Calculated properties

EuAgAs [P63/mmc] was studied in DFT-r2SCAN, where its interband ε2 (0.5 eV) equals 15, its interband ε2 (0.75 eV) equals 13, its interband ε2 (1 eV) equals 8.2, its interband ε2 (1.25 eV) equals 5.0, its interband ε2 (1.5 eV) equals 4.0 and its interband ε2 (2 eV) equals 6.7. The (111) facet of BaCuTaS₄ [P2₁/m, no. 11] (CuS termination above S and S, from the bulk band edges) was studied in DFT-HSE06, where its surface electron affinity equals 3.74 eV. Within r2SCAN+rVV10, Sb(0001)/single-layer GaS is found to have a unrelaxed work of separation of 0.201 J/m², a spacing of 3.575 Å, a work function of the contact of 4.210 eV and a change of vacuum level on adding the sheet of -0.079 eV. VMnFe6 [Pm-3] was studied in DFT-r2SCAN, where its elastic constant (C11) equals 359 GPa, its elastic constant (C12) equals 37.8 GPa and its elastic constant (C44) equals 65.2 GPa.